We ran r2SCAN on MoW3Ge8 in Immm and found that its conventional cell volume is 361.3 Å³ and its number of atoms in the cell is 24.

When PbTe3S in Cm is calculated with LDA, the conventional cell volume (20 atoms) is 604.5 Å³.

When La3Pt2NiSn3 in P-62m is calculated with PBEsol, the conventional cell volume is 203.3 Å³ and the number of atoms in the cell is 9.

When Ca2Pd2Cd in Immm is calculated with r2SCAN, the conventional cell volume (10 atoms) is 226.4 Å³.

When yttrium oxyselenide in P-3m1 is calculated with r2SCAN, the conventional cell volume is 86.60 Å³ and the number of atoms in the cell is 5.

When SiGe in R-3m is calculated with Tersoff (force field), the conventional cell volume (hexagonal axes, 12 atoms) is 255.2 Å³ and the volume per atom is 21.27 Å³.

We ran LDA on In2B4As3Sb3 in P3m1 and found that its conventional cell volume (Z = 1) is 237.9 Å³ and its volume per atom is 19.83 Å³.

When L21 Pd2ZrSn is calculated with vdW-DF-cx, the conventional cell volume is 281.9 Å³ and the number of formula units Z is 4.